Simulation summary

With r2SCAN+rVV10, we obtain for HfS3 [P21/m, #11] a hydrogenic donor binding energy of 211.9 meV, a donor Bohr radius of 3.5 Å and a static dielectric constant for point-charge screening of 9.4.
With r2SCAN+rVV10, we obtain for SrZn2As2 [P-3m1] a hydrogenic donor binding energy of 13.1 meV and a static dielectric constant for point-charge screening of 17.7.
With r2SCAN+rVV10, we obtain for HgZn2Te3 [Cc, #9] a hydrogenic donor binding energy of 5.8 meV, a donor Bohr radius of 93.1 Å and a static dielectric constant for point-charge screening of 13.4.
Calculations on SrPb6Cu2S8 [C222, #21] with r2SCAN yield a hydrogenic donor binding energy of 0.3 meV, a donor Bohr radius of 258.8 Å and a static dielectric constant for point-charge screening of 112.1.